At the B3LYP-D3(BJ) level, B(OMe)(NMe2)2, 400 °C shows a transition-state energy on oxide of 0.35 eV and a surface reaction energy on oxide of -0.65 eV.
At the PBE-D3 level, BMe(OCH2CF3)(NMe2) at 250 °C shows a transition-state energy on oxide of 0.36 eV, a surface reaction energy on oxide of -0.12 eV, a log10 of the oxide selectivity of 2.23 and a base-10 logarithm of the exposure in Pa·s needed to coat the hole of 6.69.
At the PBE-D3 level, SiMe2Cl2, 100 °C shows a transition-state energy on oxide of 0.55 eV, a surface reaction energy on oxide of -0.26 eV and a log₁₀ θ (slower surface) of -5.46.
According to B3LYP-D3(BJ), B(CH3)(CF3)Cl (T = 200 °C) has a transition-state energy on oxide of 0.09 eV and a surface reaction energy on oxide of -0.64 eV.
According to B3LYP-D3(BJ), SiMe3(N(CC(C)(F)F)C(C)C(F)(F)F), 300 °C has a transition-state energy on oxide of 0.67 eV and a surface reaction energy on oxide of -0.93 eV.